Calculated properties

At the DFT (r2SCAN) level, Al5CoV (space group P4/mmm, no. 123) shows a plasma frequency of 3.12 eV, a rms Fermi velocity of 4.37 ×10⁵ m/s, a resistivity times mean free path of 23.1 ×10⁻¹⁶ Ω m², a lowest plasma frequency of 2.91 eV, a highest plasma frequency of 3.22 eV and a resistivity times mean free path along best axis of 22.1 ×10⁻¹⁶ Ω m².
According to r2SCAN+rVV10, Y6PdTe2 (space group P-62m) has a plasma frequency of 1.99 eV, a rms Fermi velocity of 2.26 ×10⁵ m/s, a resistivity times mean free path of 31.3 ×10⁻¹⁶ Ω m², a lowest plasma frequency of 1.21 eV, a highest plasma frequency of 2.99 eV and a resistivity times mean free path along best axis of 14.9 ×10⁻¹⁶ Ω m².